Computed values

## Ba2Pd3PtSn4 (space group P-4m2, No. 115)
r2SCAN meta-GGA results
⟨q_Bader⟩(Ba): 1.30 e
⟨q_Bader⟩(Pd): -0.82 e
⟨q_Bader⟩(Pt): -1.10 e
⟨q_Bader⟩(Sn): 0.24 e

## Pd5Sn (space group Cmme, No. 67)
r2SCAN meta-GGA results
⟨q_Bader⟩(Pd): -0.18 e
⟨q_Bader⟩(Sn): 0.89 e

## Ti3Zn2Al4 (space group C2/m, No. 12)
r2SCAN meta-GGA results
⟨q_Bader⟩(Ti): 1.05 e
⟨q_Bader⟩(Zn): -1.59 e
⟨q_Bader⟩(Al): 0.01 e

## TlAgScCl5 (space group C2/c, No. 15)
r2SCAN+rVV10 results
⟨q_Bader⟩(Tl): 0.78 e
⟨q_Bader⟩(Ag): 0.61 e
⟨q_Bader⟩(Sc): 2.02 e
⟨q_Bader⟩(Cl): -0.68 e

## BaPdZrS3 (space group P21/m, No. 11)
r2SCAN meta-GGA results
⟨q_Bader⟩(Ba): 1.46 e
⟨q_Bader⟩(Pd): -0.11 e
⟨q_Bader⟩(Zr): 2.09 e
⟨q_Bader⟩(S): -1.14 e

## Bi3Te2Se (space group P-3m1)
r2SCAN+rVV10 results
⟨q_Bader⟩(Bi): 0.60 e
⟨q_Bader⟩(Te): -0.46 e
⟨q_Bader⟩(Se): -0.87 e

## Ta4Ga2C (space group Pbam, No. 55)
r2SCAN meta-GGA results
⟨q_Bader⟩(Ta): 0.87 e
⟨q_Bader⟩(Ga): -0.70 e
⟨q_Bader⟩(C): -2.06 e

## VNiAl2 (space group P4/mmm, No. 123)
r2SCAN meta-GGA results
⟨q_Bader⟩(V): 0.23 e
⟨q_Bader⟩(Ni): -2.12 e
⟨q_Bader⟩(Al): 0.95 e

## LiCaIrH6 (space group F-43m, No. 216)
r2SCAN meta-GGA results
⟨q_Bader⟩(Li): 0.91 e
⟨q_Bader⟩(Ca): 1.52 e
⟨q_Bader⟩(Ir): -0.13 e
⟨q_Bader⟩(H): -0.38 e

## Ti4In2C (space group I41/amd)
r2SCAN meta-GGA results
⟨q_Bader⟩(Ti): 1.19 e
⟨q_Bader⟩(In): -1.22 e
⟨q_Bader⟩(C): -2.30 e

## Hf2Nb2Ru (space group I4/mmm, No. 139)
r2SCAN meta-GGA results
⟨q_Bader⟩(Hf): 1.16 e
⟨q_Bader⟩(Nb): -0.29 e
⟨q_Bader⟩(Ru): -1.74 e

## Ba3Al2Sb4 (space group C2/m, No. 12)
r2SCAN+rVV10 results
⟨q_Bader⟩(Ba): 1.30 e
⟨q_Bader⟩(Al): 1.50 e
⟨q_Bader⟩(Sb): -1.73 e